Computed values

| Compound | Symmetry | System | measured | Theory | Remark | Result |
|---|---|---|---|---|---|---|
| tetragonal Al2GaPN4 | I-42m, tetragonal | - | - | PET-MAD-S 1.6 (machine-learned potential) | doubtful: it relaxed to a cell whose proportions differ from the given one's by over 8% | volume per atom 10 Å³/atom |
| B2NAs | P-4m2 | at 6 GPa | - | DFT (r2SCAN) | doubtful: the gap is so narrow that the bands may be crossed or inverted | computed electronic band gap 0.1 eV |
| tetragonal TiHfPb2O6 | P4mm, tetragonal | - | - | DFT (PBE) | - | volume per atom 14 Å³/atom |
| tetragonal CsBrF | I4/mmm, tetragonal | - | - | DFT (r2SCAN) | - | net spin moment 0.0 μB/atom |
| tetragonal Zn2SeS | P-4m2, tetragonal | - | - | hybrid DFT (HSE06) | - | computed min. direct gap 2.76 eV |
| rhombohedral CaZrB2O6 | R-3, rhombohedral | - | - | DFT (r2SCAN) | - | optical dielectric constant 3.30 |
| rhombohedral IrLu2GeTe | R3m, rhombohedral | - | - | DFT (r2SCAN) | - | computed electronic band gap 0.0 eV |
| rhombohedral Sn3SrSe4 | R3m, rhombohedral | - | - | hybrid DFT (HSE06) | - | computed electronic band gap 0.4 eV |
| monoclinic CoTeO4 | P21/c, monoclinic | - | - | r2SCAN+U | - | density 6.18 g/cm³; formation energy ΔE_cp relative to the most competing phases -74 meV/atom |
| tetragonal AlInSb2 | P-4m2, tetragonal | biaxial ε_∥ = -2.25%, (001) plane | - | DFT (PBEsol) | - | frequency of the lowest Γ-point optical mode (negative values denote imaginary frequencies) 41.38 cm-1; average lattice thermal conductivity at 300 K 11.84 W/m-K; κ_L (⊥ c, 300 K) 12.50 W/m-K; lattice thermal conductivity parallel to c (300 K) 10.52 W/m-K; lattice thermal conductivity (κ_xx + κ_yy + κ_zz)/3 at 300 K with one isotope per element 11.91 W/m-K |
| Sr4FeRuO8 | Cmmm | - | - | r2SCAN+U | - | computed electronic band gap 1.1 eV |
| hexagonal AuCsPo | P63/mmc, hexagonal | - | - | DFT (r2SCAN) | - | enthalpy of formation -0.7 eV per atom |
| monoclinic K2ClBr | C2/m, monoclinic | - | - | DFT (PBEsol) | doubtful | m_h* (harmonic average over directions) 1.570 m₀ |
| cubic CaB6 | Pm-3m, cubic | - | density = 2.43 g/cm³ (D2_1) | DFT (PBE) | - | density 2.44 g/cm³; formation energy ΔE_cp relative to the most competing phases -127 meV/atom; cohesion energy 6.04 eV per atom; total DOS at the Fermi energy 0.02 per eV per atom |
| B3 AlP | - | biaxial ε_∥ = +1%, (001) plane | unstrained AlP (F-43m): band gap = 2.45 eV (300 K, indirect) | GW (G0W0 from PBE) | - | computed electronic band gap 2.2 eV |
| trigonal AlRh2Ge2 | P-3m1, trigonal | - | - | DFT (PBEsol) | - | volume per atom 15 Å³/atom |